Simulation summary

r2SCAN gives B₄HoNi (I4/mmm, no. 139) an ε_2^inter(3 eV) of 9.7 and an ε_2^inter(5 eV) of 7.4.
r2SCAN predicts that Mg3Co2Ga7 (C2/c) has a distance between the nearest cobalt and gallium atoms of 2.36 Å and a distance between the nearest magnesium and cobalt atoms of 2.62 Å.
r2SCAN predicts that MgScGaS4 (Imma) has a G-modulus of 40.6 GPa, a tensile modulus of 105 GPa, a Poisson ratio of 0.29, a crystallographic density D_x of 3.15 g/cc, a bulk modulus (K) of 82.7 GPa and an elastic anisotropy index Aᵁ of 0.28.
r2SCAN gives Eu2HoTaO6 (P21/c) a highest phonon frequency ω_max of 761 cm^-1, a mean phonon frequency of 286 cm^-1, an equivalent Debye temperature for the first phonon frequency moment of 549 K, a width of the largest phonon bandgap of 57 cm^-1, an E_ZPE of 53.3 meV per atom and a gravimetric heat capacity at constant volume (298 K) of 0.277 J/g·K.
r2SCAN+U gives Ag₄F₈Fe (C2/m, no. 12) a log-log slope of magnetic moment versus volume of 0.03 and a bulk modulus (K) of 30.0 GPa.
PET-OMat-S (machine-learned potential) gives As₄Hf₃ (I4̄3d, no. 220) a mean atomic volume of 19.3 Å3/atom.
r2SCAN gives HgOSc₃ (Pm3̄m, no. 221) a DOS at the Fermi level (SOC included) of 0.44 per eV per atom.
r2SCAN gives Sn-119 Moessbauer spectrometry of C₃Hf₄Sn (P6₃/mmc, no. 194) a δ(Sn) relative to CaSnO₃ or SnO₂ of 2.00 mm/s, a Mössbauer quadrupole splitting of tin of 2.33 mm/s, an electric field gradient (EFG) V_zz at tin nuclei of -28.1 ×10²¹ V/m² and an asymmetry parameter of the electric field gradient at Sn of 0.00.